DFT results

Task: estimate the PET-OMat-S (machine-learned potential) result for FeGa (space group Pm-3m).
Answer: volume of the unit cell (2 atoms) 24.23 Å³

Task: estimate the DFT (PBEsol) result for Cu2GaAlSe4 (space group I-4).
Answer: conventional cell volume 342.9 Å³, number of formula units Z 2 and volume per atom 21.43 Å³

Q: What does DFT (PBEsol) give for chalcopyrite CdSiSb2?
A: The unit cell volume (Z = 4) is 476.1 Å³.

Q: What does AM05 give for B2 MgPd?
A: The cell volume V is 31.43 Å³ and the number of formula units Z is 1.

Task: estimate the r2SCAN meta-GGA result for Mg2ZrO3 (space group I-4m2).
Answer: cell volume V (144 atoms) 1557 Å³

Q: What does r2SCAN meta-GGA give for Cu2Pt4SiB2S10 (space group Pmna)?
A: The cell volume is 1309 Å³, the number of atoms in the cell is 76 and the volume per atom is 17.23 Å³.

Task: estimate the r2SCAN meta-GGA result for Ti2VCN2 (space group I4mm).
Answer: cell volume V 112.5 Å³, number of atoms in the cell 12 and volume per atom 9.379 Å³

Q: What does r2SCAN meta-GGA give for KLuCr2O8 (space group I-4)?
A: The unit cell volume is 300.5 Å³ and the number of formula units Z is 2.

Q: What does r2SCAN meta-GGA give for YPt3 (space group P63/mmc)?
A: The unit cell volume (16 atoms) is 276.6 Å³.

Q: What does r2SCAN meta-GGA give for CoAl (space group Pnma)?
A: The cell volume is 95.19 Å³ and the number of formula units Z is 4.

Task: estimate the r2SCAN+rVV10 result for LaCu3O2(CO3) (space group Pmn21).
Answer: unit cell volume (Z = 2) 314.2 Å³ and volume per atom 15.71 Å³

Q: What does DFT (PBEsol) give for Ti2Co (space group I4/mcm)?
A: The unit-cell volume is 172.1 Å³, the number of formula units Z is 4 and the volume per atom is 14.34 Å³.